As(0001) (R-3m)/Hf3Si2(110) (P4/mbm) junction by r²SCAN+rVV10 -> work of separation per unit area 3.25 J/m², shortest interatomic distance across the interface 2.55 Å, contact potential difference (CPD) 0.25 eV
P3121 AlPO4(0001) on C2/c Nb2O5(100), fit 2 by r²SCAN+rVV10 -> work of separation per unit area 1.83 J/m², shortest interatomic distance across the interface 1.75 Å, dipole-induced potential shift at the interface 1.73 eV
Ru(0001) on Ta-ended Ta2AlC(0001) (211 MAX structure) by r²SCAN+rVV10 (remark: this method failed its lab check) -> interface separation energy 6.25 J/m², W_adh (upper limit 2 × metal surface energy) 6.25 J/m², angle of contact 22 °
I-42d CuBSe2(101) on Pmc21 AlInN2(100) [wurtzite (11-20)] by r²SCAN+rVV10 -> work of separation per unit area 1.31 J/m², shortest interatomic distance across the interface 1.88 Å, dipole-induced potential shift at the interface 0.319 eV
Fm-3m MgO(100) on F-43m GaN(100) by r²SCAN+rVV10 -> work of separation per unit area 1.33 J/m², shortest interatomic distance across the interface 1.91 Å, dipole-induced potential shift at the interface -1.23 eV
RbF(100) (Fm-3m)/InGaO3(0001) (P63/mmc) junction by r²SCAN+rVV10 -> work of separation per unit area 0.439 J/m², shortest interatomic distance across the interface 1.82 Å, dipole-induced potential shift at the interface -1.21 eV
BaHI(001) (P4/nmm)/BaNiO3(11-20) (P63/mmc) junction by r²SCAN+rVV10 -> work of separation per unit area 0.679 J/m², shortest interatomic distance across the interface 2.78 Å, dipole-induced potential shift at the interface 1.27 eV
K2MgH4(001) (I4/mmm)/CdS(10-10) (P63mc) junction by r²SCAN+rVV10 -> work of separation per unit area 0.596 J/m², shortest interatomic distance across the interface 1.91 Å, dipole-induced potential shift at the interface -3.15 eV